{"formula": "marcasite-type RuSb2", "sg": "Pnnm", "xc": "DFT-r2SCAN", "conventional cell volume [Å³]": 129.0, "number of atoms in the cell": 6, "volume per atom [Å³]": 21.50}
{"formula": "Ti4Au4Al3Tl", "sg": "P-43m, no. 215", "xc": "DFT-PBEsol", "conventional cell volume [Å³]": 227.8, "number of atoms in the cell": 12}
{"formula": "Cs2MgTiTe4", "sg": "I-42m", "xc": "DFT-r2SCAN", "conventional cell volume [Å³]": 629.4, "number of atoms in the cell": 16}
{"formula": "Mg5Au", "sg": "P-62m", "xc": "DFT-r2SCAN", "conventional cell volume [Å³]": 119.1, "number of atoms in the cell": 6, "volume per atom [Å³]": 19.85}